tetragonal ordered Ba0.5Sr0.5FeO3 (P4/mmm) was studied in vdW-DF, where its total magnetic moment per atom equals 0.72 μB/atom. Within DFT-r2SCAN, La5Ag4 (C2/m) is found to have a total magnetic moment per atom of 0.00 μB/atom. Within DFT-r2SCAN, rhombohedral Ti4Nb3C2N5 (R-3m) is found to have a total magnetic moment per atom of 0.00 μB/atom. Within DFT-r2SCAN, orthorhombic ordered W0.5Mo0.5O3 (Amm2) is found to have a total magnetic moment per atom of 0.00 μB/atom. Within r2SCAN+U+rVV10, orthorhombic CoInF7 (Pnma) (remark: the magnetic order is undecided) is found to have a total magnetic moment per atom of 0.00 μB/atom. Within DFT-r2SCAN, tetragonal ordered Na0.5Li0.5CuF4 (I422) is found to have a total magnetic moment per atom of 0.00 μB/atom. T2-MgAl2C2 (P-3m1) was studied in r2SCAN+rVV10, where its total magnetic moment per atom equals 0.00 μB/atom. Within r2SCAN+rVV10, orthorhombic C13H9CoNO5 (Imma) is found to have a total magnetic moment per atom of 0.00 μB/atom.